Simulation summary

## karrooite (MgTi2O5) [Cmcm]
PBEsol results
cell volume V: 361.9 Å³
number of atoms in the cell: 32

## BaCaSn2O6 [P4mm]
MACE-MPA-0 (machine-learned potential) results
cell volume: 142.1 Å³
number of formula units Z: 1